DFT results

## Bi2In2STe5 in No. 160
optB88-vdW results
remark: doubtful: it includes the strain energy of another functional's geometry
energy of formation: -0.26 eV per atom